DFT results

amorphous Hf18.18Si18.18N18.18O45.45 (at.%), substitutional C on the N site, avg. over sites / HSE06 (remark: this method missed its lab check in oxides; a learned potential made the glass; only 2 of 6 sites gave a value) / E_vert(+1→0) referenced to the valence band maximum: 3.25 eV / energy separation from the vertical +1 → 0 level up to the conduction band edge: 1.20 eV
amorphous La18.18Si18.18O63.64 (at.%), C at an interstitial site, avg. over sites / HSE06 (remark: this method missed its lab check; a learned potential made the glass) / E_vert(-4→-3) referenced to the valence band maximum: 2.70 eV / energy separation from the vertical -4 → -3 level up to the conduction band edge: 3.13 eV
amorphous Ga2O3, Pt on Ga's site, mean over sites / HSE06 (remark: this method missed its lab check; a learned potential made the glass; only 3 of 6 sites gave a value) / E_vert(+1→0) referenced to the valence band maximum: 3.44 eV / energy separation from the vertical +1 → 0 level up to the conduction band edge: 0.35 eV
amorphous Ta2O5, interstitial Au, mean over sites / HSE06 (remark: this method missed its lab check; a learned potential made the glass; often inside a band) / E_vert(+2→+3) referenced to the valence band maximum: 0.09 eV / energy separation from the vertical +2 → +3 level up to the conduction band edge: 4.79 eV
amorphous ZrO2, Lu on Zr's site, mean over sites / HSE06 (remark: this method missed its lab check; a learned potential made the glass) / E_vert(0→-1) referenced to the valence band maximum: 2.60 eV / energy separation from the vertical 0 → -1 level up to the conduction band edge: 2.61 eV
amorphous Al25Si12.5O62.5 (at.%), substitutional C on the Si site, avg. over sites / HSE06 (remark: this method missed its lab check; a learned potential made the glass; HSE06 spreads holes too much in silica; only 3 of 6 sites gave a value) / E_vert(-2→-1) referenced to the valence band maximum: 1.39 eV / energy separation from the vertical -2 → -1 level up to the conduction band edge: 4.41 eV
amorphous Sr20Ti20O60 (at.%), Sr vacancy, avg. over sites / HSE06 (remark: this method missed its lab check; a learned potential made the glass) / E_vert(-1→-2) referenced to the valence band maximum: 3.28 eV / energy separation from the vertical -1 → -2 level up to the conduction band edge: 1.53 eV
amorphous Si36.36N18.18O45.45 (at.%), substitutional Ir on the Si site, avg. over sites / HSE06 (remark: this method missed its lab check in oxides; a learned potential made the glass; HSE06 spreads holes too much in silica; often inside a band) / E_vert(0→+1) referenced to the valence band maximum: -0.12 eV / energy separation from the vertical 0 → +1 level up to the conduction band edge: 5.57 eV / E_vert(-1→-2) referenced to the valence band maximum: 5.85 eV / energy separation from the vertical -1 → -2 level up to the conduction band edge: -0.40 eV
amorphous La20Al20O60 (at.%), substitutional Si on the O site, avg. over sites / HSE06 (remark: this method missed its lab check; a learned potential made the glass) / E_vert(+1→+2) referenced to the valence band maximum: 2.12 eV / energy separation from the vertical +1 → +2 level up to the conduction band edge: 3.14 eV / E_vert(0→+1) referenced to the valence band maximum: 2.19 eV / energy separation from the vertical 0 → +1 level up to the conduction band edge: 3.07 eV / E_vert(-1→0) referenced to the valence band maximum: 2.68 eV / energy separation from the vertical -1 → 0 level up to the conduction band edge: 2.59 eV
amorphous Y2O3, interstitial C, mean over sites / HSE06 (remark: this method missed its lab check; a learned potential made the glass) / E_vert(+3→+4) referenced to the valence band maximum: 1.00 eV / energy separation from the vertical +3 → +4 level up to the conduction band edge: 4.16 eV / E_vert(+3→+2) referenced to the valence band maximum: 3.92 eV / energy separation from the vertical +3 → +2 level up to the conduction band edge: 1.24 eV / E_vert(+2→+1) referenced to the valence band maximum: 4.99 eV / energy separation from the vertical +2 → +1 level up to the conduction band edge: 0.13 eV
amorphous Sn33.33O66.67 (at.%), O vacancy, avg. over sites / HSE06 (remark: this method missed its lab check; a learned potential made the glass; only 1 of 6 sites gave a value) / E_vert(+1→+2) referenced to the valence band maximum: 1.52 eV / energy separation from the vertical +1 → +2 level up to the conduction band edge: 0.89 eV / E_vert(+1→0) referenced to the valence band maximum: 2.94 eV / energy separation from the vertical +1 → 0 level up to the conduction band edge: -0.53 eV
amorphous Sc40O60 (at.%), Al at an interstitial site, avg. over sites / HSE06 (remark: this method missed its lab check; a learned potential made the glass; only 1 of 5 sites gave a value) / E_vert(+2→+3) referenced to the valence band maximum: 1.52 eV / energy separation from the vertical +2 → +3 level up to the conduction band edge: 3.80 eV / E_vert(+2→+1) referenced to the valence band maximum: 4.43 eV / energy separation from the vertical +2 → +1 level up to the conduction band edge: 0.89 eV